1. KSmPdO₃ (C2/m, #12): r2SCAN meta-GGA G-modulus 47.8 GPa, E 121 GPa, Poisson coefficient 0.26, mass per unit volume 6.23 g/cc, bulk modulus (K) 72.3 GPa, A^U 2.1
2. GaAl₅As₆ (P4̄m2, #115): PET-OMAD-S+D3(BJ) (machine-learned potential) directionally averaged lattice thermal conductivity κL at room temperature 34.80 W/(m K), basal-plane (⊥ c) lattice thermal conductivity at room temperature 37.48 W/(m K), c-axis lattice thermal conductivity at room temperature 29.43 W/(m K), directionally averaged lattice thermal conductivity at room temperature without isotope scattering 34.98 W/(m K)
3. MgRh2CuB (P4/mmm): r2SCAN meta-GGA interband part of Im ε(ω) at a photon energy of 3 eV 16, interband part of Im ε(ω) at a photon energy of 5 eV 5.1
4. Mn₃Nb(PO₄)₆ (R3, #146): r2SCAN meta-GGA elongation of the crystal's equilibrium form 1.08, Wulff shape flatness 1, fraction of the Wulff shape covered by the predominant {hkl} family 100 %, surface energy weighted by Wulff facet area fractions 0.681 J m-2, E_form (5 nm NP) -2.156 eV per atom, sphericity of the equilibrium crystal shape 0.81
5. Ca2SbF (Cmce), (001) surface, ending in half a plane of Ca over F: r2SCAN+rVV10 depth of empty surface states below the conduction band minimum 0.74 eV, mean tensile surface stress (τ11 + τ22)/2 0.3 N/m
6. anatase titanium dioxide (I4₁/amd, #141), substitutional Ba impurity at the Ti site (BaTi): DD-RSH-CAM E(4+/3+) - E_VBM 1.15 eV, E_CBM - E(4+/3+) 3.49 eV, E(3+/2+) - E_VBM 1.94 eV, E_CBM - E(3+/2+) 2.70 eV, E(2+/0) - E_VBM 2.05 eV, E_CBM - E(2+/0) 2.59 eV
7. FeNi₅ (Amm2, #38): r2SCAN meta-GGA G-modulus 84.6 GPa, E 224 GPa, Poisson coefficient 0.32, mass per unit volume 9.01 g/cc, bulk modulus (K) 213 GPa, A^U 0.30
8. BaAg₆Al₄ (P6̄m2, #187): r2SCAN meta-GGA Ba-5d N(EF) per eV per Ba atom 0.92, Ag-4d N(EF) per eV per Ag atom 0.075, Al-3p N(EF) per eV per Al atom 0.57
9. ScAuGe (P6₃mc, #186), electrons as charge carriers: r2SCAN + SOC (remark: The undoped crystal's own electrons and holes change the coefficient by 10 μV/K or more up to 10²¹ per cm³ at 300 K, up to 10²¹ at 600 K and up to 10²¹ at 900 K, and the second set's often at heavier doping and lower temperature too. Those values, of which some even have their sign reversed, hang on the overlap, and on giving electrons and holes the same relaxation time. r2SCAN can close a real gap. HSE06 gives these bands no gap) absolute Seebeck coefficient S(T = 900 K) at doping level N = 1e+18 cm⁻³ 13 μV/K, absolute Seebeck coefficient S(T = 900 K) at doping level N = 1e+19 cm⁻³ 12 μV/K, absolute Seebeck coefficient S(T = 900 K) at doping level N = 1e+20 cm⁻³ 7 μV/K, absolute Seebeck coefficient S(T = 900 K) at doping level N = 1e+21 cm⁻³ -34 μV/K
10. Tl₆MgBr₈ (Fm3̄m, #225): r2SCAN+rVV10 6s orbital population per Tl atom (occupied states) 2.0, normalized first moment of the occupied Tl 6s projected density of states about the VBM -3.70 eV, 6p orbital population per Tl atom (occupied states) 0.8, 4p orbital population per Br atom (occupied states) 5.5, normalized first moment of the occupied Br 4p projected density of states about the VBM -1.93 eV
11. LiV2Br6 (P-31m): r2SCAN+U+rVV10 computed electronic band gap 0.0 eV
12. Sc2MgPt2 (Immm): r2SCAN meta-GGA optical reflectivity R at 450 nm 41 %, optical reflectivity R at 550 nm 45 %, optical reflectivity R at 633 nm 52 %, optical reflectivity R at 650 nm 54 %
13. CoNb₃Se₈ (Pmm2, #25): r2SCAN+rVV10 elastic constant C11 145 GPa, elastic constant C12 13.1 GPa, elastic constant C13 46.5 GPa, elastic constant C22 48.0 GPa, elastic constant C23 14.2 GPa, elastic constant C33 139 GPa
14. Ti2CdAu (P21/m), 4 + 4 superlattice: rMS-RPBEl average DOS within approximately ±0.4 eV of the Fermi level 0.688 states/eV per atom
15. silver metagermanate (Ag₂GeO₃) (P2₁2₁2₁, #19), temperature: 300: r2SCAN meta-GGA lattice thermal conductivity κL in the c direction at room temperature from the phonon BTE with the r2SCAN functional 1.49 W/(m K)
16. Cr₀.₃₇₅Cd₀.₆₂₅Se (P6₃mc, #186), substitutionally disordered alloy: r2SCAN+rVV10 mixing energy 35.5 meV atom⁻¹, Ω (regular solution model) 0.303 eV per shared site, net spin moment ms 0.75 μ_B/atom, mass per unit volume 5.28 g/cc, (V − V_Vegard)/V_Vegard -0.4 %
17. VO (P63/mmc): r2SCAN+U, by a search for non-collinear orders total magnetization from a noncollinear calculation 0.00 μB per formula unit
18. LaAg2Al2 (I4/mmm): GGA-PBEsol volume per atom 21 Å³ per atom
19. SrWN3 (C2/m): r2SCAN meta-GGA u_rms(N) along a at 298 K 0.091 Å, √⟨u_b²⟩ of N at 298 K 0.080 Å, rms displacement of N along c at 298 K 0.085 Å
20. LaTaGe₃ (P6₃/mmc, #194), (101̄1) facet, outermost layer a half-occupied layer of Ge, subsurface Ge: r2SCAN meta-GGA electron work function 4.3 eV
21. CuAl (Pnma): r2SCAN meta-GGA volume-specific absorption cross-section σ_abs/V of a small sphere in H₂O (400–700 nm) 9.3 μm²/μm³, volume-specific absorption cross-section σ_abs/V of a small sphere in H₂O (700–1350 nm) 4.7 μm²/μm³
22. CaCrP₂O₇ (P1̄, #2): r2SCAN+U ΔEf -2.7 eV per atom
23. Cs2PbZn2S4 (C2/m): WC hole effective mass mh* harmonically averaged over directions 1.178 mₑ
24. β-tellurium dioxide (Pbca, #61), substitutional F impurity at the O site (FO), 8c site (0.21, 0.08, 0.67), most favorable growth conditions for this defect: r2SCAN+rVV10 with HSE06 band edges formation energy at the VBM for charge state +1 -1.38 eV, formation energy at the VBM for charge state -1 3.67 eV